Computed values

Task: estimate the r2SCAN meta-GGA result for orthorhombic Ca2Al4Si5O18 [Cccm, No. 66].
Answer: volume of the conventional unit cell (116 atoms) 1672 Å³

Q: What does r2SCAN meta-GGA give for tetragonal lanthanum platinum aluminum silicide LaPtAlSi2 [I4mm, No. 107]?
A: The unit cell volume is 190.6 Å³, the number of formula units Z is 2 and the volume per atom is 19.06 Å³.

Task: estimate the HSE12 result for rhombohedral copper chromium vanadium sulfide Cu2Cr3VS8 [R-3m, No. 166].
Answer: unit cell volume (hexagonal axes) 723.8 Å³ and number of formula units Z 3

Q: What does MACE-MPA-0 (machine-learned potential) give for monoclinic niobium selenide Nb2Se3 [P21/m, No. 11]?
A: The unit cell volume is 210.9 Å³ and the number of formula units Z is 2.